{"compound": "Sr2Rh4PdSb3", "space_group": "P-4m2, No. 115", "method": "r2SCAN", "shear modulus [GPa]": 29.6, "elastic modulus [GPa]": 81.6, "transverse contraction ratio": 0.38, "crystallographic density Dx [g/cc]": 8.29, "incompressibility K [GPa]": 107, "universal anisotropy factor AU": 0.83}
{"compound": "K3Au3Sb2", "space_group": "R-3m, No. 166", "system": "Va_Au center, in the growth that favours it most", "method": "r2SCAN+rVV10 with HSE06 band edges", "E_f(q = +3, EF = E_VBM) [eV]": 0.95, "E_f(q = +2, EF = E_VBM) [eV]": 0.55, "E_f(q = +1, EF = E_VBM) [eV]": 0.30, "E_f(q = 0, EF = E_VBM) [eV]": 0.90, "E_f(q = -1, EF = E_VBM) [eV]": 1.62}
{"compound": "amorphous Ta0.52Ba0.19Ga0.17Ge0.12O1.98", "method": "r2SCAN+rVV10", "remark": "a learned potential made the glass; this method failed its lab check; its conductivities tend to be low", "Allen-Feldman thermal conductivity at 600 K [W/(m K)]": 0.661}
{"compound": "KNaMoO2F4(100)", "space_group": "P4/nmm, No. 129", "system": "9.0 Å film", "method": "HISS", "surface electron affinity [eV]": 4.67}
{"compound": "Ti2Sn", "space_group": "P63/mmc, No. 194", "system": "Pd_Sn center, 8.33% Pd", "method": "r2SCAN", "a-axis length [Å]": 4.715, "unit-cell edge length c [Å]": 5.622, "average bond length at the dopant site (11 nearest neighbors) [Å]": 2.864, "lattice volume change on a per-atom basis [%]": -0.589}
{"compound": "Ce3Si6N11", "space_group": "P4bm, No. 100", "method": "HSE06", "calculated Eg [eV]": 3.53}
{"compound": "Cu2Al9", "space_group": "P21/c, No. 14", "method": "EAM (force field)", "mean atomic volume [Å³/atom]": 15.5}
{"compound": "Ca2MgFe(CO3)4", "space_group": "P-1", "system": "at 300 K", "method": "r2SCAN+U", "upper cut-off frequency enclosing 50% of the integrated spectral thermal conductivity κ(ω) [cm-1]": 76, "upper cut-off frequency enclosing 90% of the integrated spectral thermal conductivity κ(ω) [cm-1]": 194}
{"compound": "SrRh2B2N", "space_group": "I4/mmm", "system": "at 5 GPa", "method": "mBEEF", "electronic density of states near the Fermi level (within about 0.2 eV) [states/eV per atom]": 0.224}
{"compound": "ScPdSb(110) grown on ZnSnSb2(110)", "method": "r2SCAN+rVV10", "W_sep [J m-2]": 1.84, "closest atomic contact across the interface [Å]": 2.68, "interface dipole barrier [eV]": -0.18}
{"compound": "SrPt2InSn", "space_group": "P4/nmm, No. 129", "method": "r2SCAN", "real part of the dielectric function at 633 nm": -6.1, "imaginary part of the dielectric function at 633 nm": 9.6}
{"compound": "Al2TiO5(010)", "space_group": "Cmc21, No. 36", "system": "O (out of AlO2) termination above Ti, O, O, Al, AlO (out of AlO2) and 2 O", "method": "r2SCAN", "shift of the outer O atoms toward the vacuum, relative to the slab midplane [Å]": -0.03}
{"compound": "Ru2CrAl", "space_group": "P4/mmm, No. 123", "method": "r2SCAN", "formation energy [eV/atom]": -0.37}
{"compound": "LiLa2O3H", "space_group": "Immm", "system": "+1.5% shear strain between [100] and [010]", "method": "HSE06", "calculated minimum direct band gap [eV]": 4.001, "orientationally averaged effective hole mass (harmonic average) [mₑ]": 0.893, "E(ε) − E(0) [meV/atom]": 0.532, "shear stress τ [GPa]": 0.955}
{"compound": "Ca2RhGa12", "space_group": "P4/mmm, No. 123", "method": "r2SCAN", "mean atoms-in-molecules (AIM) charge on Ca [e]": 1.38, "mean atoms-in-molecules (AIM) charge on Rh [e]": -1.06, "mean atoms-in-molecules (AIM) charge on Ga [e]": -0.14}
{"compound": "langasite-type Ba3Fe3TaSi2O14", "method": "r2SCAN+U", "magnetization [T]": 0.17}
{"compound": "InGaZnO4", "space_group": "P2/m, No. 10", "system": "H_i-H_i associate, an ordered alloy", "method": "HSE06", "remark": "at or just beyond a band edge in HSE06", "(0/2+) transition level above the valence band [eV]": 3.05, "(0/2+) transition level below the conduction band [eV]": -0.07}
{"compound": "LiSrCuF6", "space_group": "P312, No. 149", "method": "r2SCAN", "Cu-site field-gradient asymmetry parameter": 0.00, "modulus of the copper nuclear quadrupole coupling e²Qq/h [MHz]": 1.41, "highest NQR transition frequency for Cu [MHz]": 0.705, "electric field gradient Vzz at F [×10²¹ V/m²]": 12.0, "F-site field-gradient asymmetry parameter": 0.17}
{"compound": "MgInBr3(101)", "space_group": "Pnma, No. 62", "system": "In termination above Br, In, 2 Br and Mg, from the bulk band edges", "method": "r2SCAN+rVV10", "surface ionization potential [eV]": 4.94}
{"compound": "BaPdTeO6", "space_group": "P312, No. 149", "method": "r2SCAN", "remark": "without LO-TO splitting", "top zone-centre optical mode [cm-1]": 669}
{"compound": "monoclinic Cu2SiS3", "method": "r2SCAN", "elastic stiffness constant C44 [GPa]": 35.0, "elastic stiffness constant C55 [GPa]": 32.8, "elastic stiffness constant C66 [GPa]": 42.9, "elastic stiffness constant C15 [GPa]": 12.6, "elastic stiffness constant C25 [GPa]": -14.4, "elastic stiffness constant C35 [GPa]": -1.1}
{"compound": "Ra2LaPaO6", "space_group": "C2/m", "method": "r2SCAN", "bandgap (r2SCAN, SOC not included) [eV]": 3.71}
{"compound": "SrLa2Cr2O7", "space_group": "I4/mmm", "method": "r2SCAN+U", "mn* parallel to the (001) plane [mₑ]": 0.82, "electron effective mass along [001] [mₑ]": 3.2}
{"compound": "HfTa(PO4)3", "space_group": "R3c, No. 161", "method": "r2SCAN", "refractive index n⊥ for polarisation normal to c": 1.721, "refractive index for polarisation parallel to the c-axis": 1.692}